First-principles data

formula	case	functional	remark	result
α-quartz SiO2	gallium replacing silicon next to magnesium replacing silicon	hybrid DFT (HSE06)	the host may rearrange around Mg_Si(0)	binding energy of the complex (neutral pair from neutral constituents, energy released on pairing) 2.37 eV
m-HfO2	magnesium replacing hafnium next to strontium replacing hafnium	hybrid DFT (HSE06)	the host may rearrange around Mg_Hf–Sr_Hf(0); the host may rearrange around Sr_Hf(0)	binding energy of the complex (Mg_Hf× + Sr_Hf× -> (Mg_Hf-Sr_Hf)×, energy released on pairing) 1.31 eV